BaZn4La (F-43m) was studied in AM05, where its volume of the conventional unit cell (Z = 4) equals 522.9 Å³ and its volume per atom equals 21.79 Å³.

Within r2SCAN, Li2PbSb2O7 (I4/mmm) is found to have a volume of the conventional unit cell of 285.1 Å³, a number of atoms in the cell of 24 and a volume per atom of 11.88 Å³.

Within r2SCAN+SOC, VW3CN3 (Amm2) is found to have a volume of the conventional unit cell of 157.6 Å³, a number of formula units Z of 2 and a volume per atom of 9.850 Å³.

Within PBEsol, LaC8 (P6/mmm) is found to have a volume of the conventional unit cell (Z = 1) of 100.3 Å³.

Within r2SCAN, Cu3S2 (R-3m) is found to have a volume of the conventional unit cell (hexagonal axes) of 469.2 Å³, a number of formula units Z of 6 and a volume per atom of 15.64 Å³.

Within PET-OMat-S (machine-learned potential), MnS (I-4m2) (remark: doubtful) is found to have a volume of the conventional unit cell (Z = 2) of 90.51 Å³.

InPN2 (P3m1) was studied in SevenNet-l3i5 (machine-learned potential) (remark: doubtful: it relaxed to a cell whose proportions differ from the given one's by over 8%), where its volume of the conventional unit cell equals 57.68 Å³ and its number of formula units Z equals 1.

GaAl5P6 (P3m1) was studied in PET-MAD-S 1.6+D3(BJ) (machine-learned potential), where its volume of the conventional unit cell (Z = 1) equals 243.1 Å³.